Computed values

r²SCAN predicts that a-Co₀.₆Fe₀.₂B₀.₂ (remark: a learned potential made the glass) has a specific heat capacity in the harmonic approximation at 500 K of 0.484 kJ/(kg K) and a specific heat capacity in the harmonic approximation at 600 K of 0.492 kJ/(kg K).
r²SCAN gives amorphous Co88B12 (remark: a learned potential made the glass) a specific heat capacity in the harmonic approximation at 100 K of 0.230 kJ/(kg K), a specific heat capacity in the harmonic approximation at 150 K of 0.317 kJ/(kg K), a specific heat capacity in the harmonic approximation at 200 K of 0.367 kJ/(kg K), a specific heat capacity in the harmonic approximation at 250 K of 0.396 kJ/(kg K), a specific heat capacity in the harmonic approximation at 300 K of 0.415 kJ/(kg K) and a specific heat capacity in the harmonic approximation at 400 K of 0.436 kJ/(kg K).
r²SCAN+rVV10 predicts that melt-quenched amorphous Ta₀.₉₅Ge₀.₀₅O₂.₄₇₅ (remark: a learned potential made the glass) has a specific heat capacity in the harmonic approximation at 100 K of 0.130 kJ/(kg K), a specific heat capacity in the harmonic approximation at 150 K of 0.190 kJ/(kg K), a specific heat capacity in the harmonic approximation at 200 K of 0.235 kJ/(kg K), a specific heat capacity in the harmonic approximation at 250 K of 0.270 kJ/(kg K), a specific heat capacity in the harmonic approximation at 300 K of 0.296 kJ/(kg K) and a specific heat capacity in the harmonic approximation at 400 K of 0.332 kJ/(kg K).
r²SCAN+rVV10 gives melt-quenched amorphous Hf₀.₈₂Zr₀.₁₈O₂ (remark: a learned potential made the glass) a specific heat capacity in the harmonic approximation at 100 K of 0.121 kJ/(kg K), a specific heat capacity in the harmonic approximation at 150 K of 0.182 kJ/(kg K), a specific heat capacity in the harmonic approximation at 200 K of 0.229 kJ/(kg K), a specific heat capacity in the harmonic approximation at 250 K of 0.265 kJ/(kg K), a specific heat capacity in the harmonic approximation at 300 K of 0.291 kJ/(kg K) and a specific heat capacity in the harmonic approximation at 400 K of 0.324 kJ/(kg K).
r²SCAN+rVV10 gives amorphous Sb28Ge10Se52S10 (remark: a learned potential made the glass) a specific heat capacity in the harmonic approximation at 100 K of 0.206 kJ/(kg K), a specific heat capacity in the harmonic approximation at 150 K of 0.243 kJ/(kg K), a specific heat capacity in the harmonic approximation at 200 K of 0.261 kJ/(kg K), a specific heat capacity in the harmonic approximation at 250 K of 0.271 kJ/(kg K), a specific heat capacity in the harmonic approximation at 300 K of 0.277 kJ/(kg K) and a specific heat capacity in the harmonic approximation at 400 K of 0.283 kJ/(kg K).
r²SCAN+rVV10 predicts that amorphous Nb39La37Ti24 oxide (remark: a learned potential made the glass) has a specific heat capacity in the harmonic approximation at 100 K of 0.192 kJ/(kg K), a specific heat capacity in the harmonic approximation at 150 K of 0.283 kJ/(kg K), a specific heat capacity in the harmonic approximation at 200 K of 0.351 kJ/(kg K), a specific heat capacity in the harmonic approximation at 250 K of 0.401 kJ/(kg K), a specific heat capacity in the harmonic approximation at 300 K of 0.437 kJ/(kg K) and a specific heat capacity in the harmonic approximation at 400 K of 0.484 kJ/(kg K).
r²SCAN+rVV10 gives melt-quenched amorphous Hf₀.₅₈Sc₀.₂₃Al₀.₁₉O₁.₇₉ (remark: a learned potential made the glass) a specific heat capacity in the harmonic approximation at 100 K of 0.135 kJ/(kg K), a specific heat capacity in the harmonic approximation at 150 K of 0.209 kJ/(kg K), a specific heat capacity in the harmonic approximation at 200 K of 0.269 kJ/(kg K), a specific heat capacity in the harmonic approximation at 250 K of 0.315 kJ/(kg K), a specific heat capacity in the harmonic approximation at 300 K of 0.348 kJ/(kg K) and a specific heat capacity in the harmonic approximation at 400 K of 0.392 kJ/(kg K).
r²SCAN+rVV10 predicts that melt-quenched amorphous Hf₀.₆₇Al₀.₃₃O₁.₈₃₅ (remark: a learned potential made the glass) has a specific heat capacity in the harmonic approximation at 500 K of 0.393 kJ/(kg K) and a specific heat capacity in the harmonic approximation at 600 K of 0.408 kJ/(kg K).
r²SCAN+rVV10 gives melt-quenched amorphous Si₀.₃₇B₀.₃₄P₀.₂₉O₁.₉₇₅ (remark: a learned potential made the glass) a specific heat capacity in the harmonic approximation at 500 K of 1.02 kJ/(kg K) and a specific heat capacity in the harmonic approximation at 600 K of 1.10 kJ/(kg K).
r²SCAN+rVV10 predicts that melt-quenched amorphous Zr₀.₆₈Hf₀.₁₆Y₀.₁₆O₁.₉₂ (remark: a learned potential made the glass) has a specific heat capacity in the harmonic approximation at 100 K of 0.162 kJ/(kg K), a specific heat capacity in the harmonic approximation at 150 K of 0.253 kJ/(kg K), a specific heat capacity in the harmonic approximation at 200 K of 0.323 kJ/(kg K), a specific heat capacity in the harmonic approximation at 250 K of 0.374 kJ/(kg K), a specific heat capacity in the harmonic approximation at 300 K of 0.411 kJ/(kg K) and a specific heat capacity in the harmonic approximation at 400 K of 0.457 kJ/(kg K).
r²SCAN predicts that melt-quenched amorphous W₀.₇N₀.₃ (remark: a learned potential made the glass) has a specific heat capacity in the harmonic approximation at 100 K of 0.0977 kJ/(kg K), a specific heat capacity in the harmonic approximation at 150 K of 0.123 kJ/(kg K), a specific heat capacity in the harmonic approximation at 200 K of 0.139 kJ/(kg K), a specific heat capacity in the harmonic approximation at 250 K of 0.151 kJ/(kg K), a specific heat capacity in the harmonic approximation at 300 K of 0.159 kJ/(kg K) and a specific heat capacity in the harmonic approximation at 400 K of 0.170 kJ/(kg K).
r²SCAN+rVV10 predicts that melt-quenched amorphous C₁₇N₁₁O₈Si₆₄ (ρ = 2.235 g/cm³) (remark: a learned potential made the glass) has a specific heat capacity in the harmonic approximation at 500 K of 0.930 kJ/(kg K) and a specific heat capacity in the harmonic approximation at 600 K of 0.973 kJ/(kg K).
r²SCAN+rVV10 predicts that amorphous Y50Si29Zr21 oxide (remark: a learned potential made the glass) has a specific heat capacity in the harmonic approximation at 100 K of 0.201 kJ/(kg K), a specific heat capacity in the harmonic approximation at 150 K of 0.308 kJ/(kg K), a specific heat capacity in the harmonic approximation at 200 K of 0.390 kJ/(kg K), a specific heat capacity in the harmonic approximation at 250 K of 0.452 kJ/(kg K), a specific heat capacity in the harmonic approximation at 300 K of 0.498 kJ/(kg K) and a specific heat capacity in the harmonic approximation at 400 K of 0.561 kJ/(kg K).
r²SCAN+rVV10 predicts that amorphous Si63Al37 oxide (remark: a learned potential made the glass) has a specific heat capacity in the harmonic approximation at 500 K of 0.985 kJ/(kg K) and a specific heat capacity in the harmonic approximation at 600 K of 1.05 kJ/(kg K).
r²SCAN+rVV10 gives melt-quenched amorphous In₀.₅₈Sn₀.₃₃Ga₀.₀₉O₁.₆₇ (remark: a learned potential made the glass) a specific heat capacity in the harmonic approximation at 100 K of 0.163 kJ/(kg K), a specific heat capacity in the harmonic approximation at 150 K of 0.239 kJ/(kg K), a specific heat capacity in the harmonic approximation at 200 K of 0.297 kJ/(kg K), a specific heat capacity in the harmonic approximation at 250 K of 0.340 kJ/(kg K), a specific heat capacity in the harmonic approximation at 300 K of 0.371 kJ/(kg K) and a specific heat capacity in the harmonic approximation at 400 K of 0.411 kJ/(kg K).
r²SCAN+rVV10 gives melt-quenched amorphous Sb₁₂Se₃₉Si₂₂Te₂₇ (remark: a learned potential made the glass) a specific heat capacity in the harmonic approximation at 500 K of 0.281 kJ/(kg K) and a specific heat capacity in the harmonic approximation at 600 K of 0.284 kJ/(kg K).